Computed values

With r2SCAN, we obtain for Al2Ru3Sc (space group P-3m1, trigonal) (remark: the magnetic order is undecided) a total spin moment per formula unit of 0.42 μB.
Calculations on ZnMn2C (space group R3m, rhombohedral) with r2SCAN (remark: other calculations of this phase find no net moment) yield a total spin moment per formula unit of 4.85 μB.
With LDA, we obtain for Ir3Co4Ru (space group Pmmm, orthorhombic) (remark: another spin order may be lower) a total spin moment per formula unit of 3.14 μB.
Calculations on spinel CdY2Te4 with r2SCAN+rVV10 yield a total spin moment per formula unit of 0.00 μB.
With r2SCAN, we obtain for CaSc2Si2 (space group Pmmn) a total spin moment per formula unit of 0.00 μB.
With r2SCAN, we obtain for VBiO4 (space group C2/c, monoclinic) a total spin moment per formula unit of 0.00 μB.
Calculations on CrKH3 (space group Pm-3m, cubic) with r2SCAN yield a total spin moment per formula unit of 4.0 μB.
Calculations on CsCl-type NpAs (space group Pm-3m) with PBEsol+SOC yield a total spin moment per formula unit of 3.56 μB.
Calculations on Fe3CaN3 (space group P21/m, monoclinic) with r2SCAN yield a total spin moment per formula unit of 0.00 μB.
With BEEF-vdW, we obtain for Al3Fe9O2 (space group P-3m1, trigonal) (remark: another spin order may be lower) a total spin moment per formula unit of 16.99 μB.
Calculations on Tl2Au3Te2 (space group I213, cubic) with r2SCAN+rVV10 yield a total spin moment per formula unit of 0.00 μB.
With r2SCAN, we obtain for Pb2NaIO6 (space group Fm-3m, cubic) a total spin moment per formula unit of 0.00 μB.